DFT results

crystal & space group & method & magnetic moment [μ_B/atom] \\
\hline
CaTaN$_2$ & R$\bar{3}$m & DFT-r2SCAN & 0.00 \\